Computed values

Cu3SF in P-62c was studied in r2SCAN+rVV10, where its density equals 5.70 g/cm³ and its cohesive energy equals 3.88 eV/atom.